Simulation summary

* Al2GaScP4 (space group P1, No. 1): PET-OMat-S (machine-learned potential) unit cell volume 177.9 Å³, number of atoms in the cell 8, volume per atom 22.23 Å³
* In3Rh (space group P4_2/mnm, No. 136): DFT-r2SCAN unit cell volume (16 atoms) 356.2 Å³, volume per atom 22.26 Å³